Li$_{4}$CuAl$_{4}$Si$_{3}$ (space group P-43m, No. 215) by DFT-r2SCAN -> theoretical density 2.31 g/cm^3, decomposition energy (negative if stable) 112 meV/atom, cohesion energy 3.36 eV atom⁻¹, electronic DOS g(E$_{F}$) 0.25 per eV per atom
LiAcCl$_{4}$ (space group I4$_{1}$/a, No. 88) by r2SCAN+rVV10 -> density of states effective mass for electrons 18 m_e, N$_{c}$ at 300 K 1.9e+21 cm^-3, energy difference between the first and second conduction bands 0.00 eV, effective hole mass 6.3 m_e, hole density-of-states effective mass 12 m_e, valence-band effective DOS at 300 K 9.9e+20 cm^-3
Au$_{2}$TeS (space group Cm, No. 8) by HSE06 + spin-orbit coupling -> S (undoped, third-best conducting axis, 300 K) 103 μV/K, S (undoped, third-best conducting axis, 600 K) 97 μV/K, S (undoped, third-best conducting axis, 900 K) 67 μV/K
wurtzite GaAs (space group P63mc) by a calculation of effective masses (r2SCAN on HSE06's structure, without spin-orbit coupling) -> splitting between the top two valence bands at the VBM 0.00 eV
ZrNbMnFe (space group F-43m, No. 216) by DFT-HSE06 -> computed VBM–CBM gap 0.0 eV
CsCl-type NpAs, 237Np Mössbauer resonance by DFT-r2SCAN -> Np isomer shift δ (vs. NpAl$_{2}$) 8 mm/s, Mössbauer quadrupole coupling of neptunium 0.00 mm/s
MoSeTe (space group Imm2, No. 44), 2D sheet, thickness of 2 layers by DFT-HSE06 -> computed direct band gap 1.533 eV
CaZrIrO$_{6}$ (space group P-31c, No. 163) by DFT-r2SCAN -> heat of formation -2.3 eV atom⁻¹
HfSnMo2O10 (space group P-1) by DD-RSH-CAM -> computed VBM–CBM gap 5.9 eV
MoSn$_{3}$S$_{6}$Se$_{2}$ (space group C2/m, No. 12), under 2 GPa by DFT (LDA) -> DOS near E$_{F}$ (about ±0.4 eV) 0.539 states/eV per atom
BaGeTeO$_{6}$ (space group P-6c2, No. 188), antisite germanium on the tellurium sublattice (Ge$_{Te}$) by r2SCAN with HSE06 band edges (remark: further charges may be stable) -> trap level E$_{t}$ − E$_{v}$ (1−/2−) 2.88 eV, trap depth E$_{c}$ − E$_{t}$ (1−/2−) 2.07 eV
NbIrIn (space group P-62m) by PET-OMat-S (machine-learned potential) -> lowest zone-center optical phonon frequency (negative if imaginary) 67.34 cm^-1